Computed values

With a learned potential, on slabs that it relaxed and DFT didn't, we obtain for Ni12La5CsGe12 (space group P2/c, monoclinic) a mean surface energy γ of the equilibrium morphology (slabs relaxed by ML force field, not by DFT) of 0.81 J m-2, an area fraction of the dominant facet family in the Wulff shape (MLIP-relaxed slabs, no DFT relaxation) of 62 %, a flatness of the equilibrium crystal shape from slabs relaxed with a machine-learning potential rather than DFT of 3.39, an elongation of the equilibrium crystal shape from slabs relaxed with a machine-learned potential rather than DFT of 1.02 and a sphericity of the equilibrium crystal shape from slabs relaxed with a machine-learning potential rather than DFT of 0.72.

Calculations on Zr3C2Sb (space group P63/mmc) with a learned potential, on slabs that it relaxed and DFT didn't yield a mean surface energy γ of the equilibrium morphology (slabs relaxed by ML force field, not by DFT) of 1.95 J m-2, an area fraction of the dominant facet family in the Wulff shape (MLIP-relaxed slabs, no DFT relaxation) of 51 %, a flatness of the equilibrium crystal shape from slabs relaxed with a machine-learning potential rather than DFT of 1.13, an elongation of the equilibrium crystal shape from slabs relaxed with a machine-learned potential rather than DFT of 1 and a sphericity of the equilibrium crystal shape from slabs relaxed with a machine-learning potential rather than DFT of 0.92.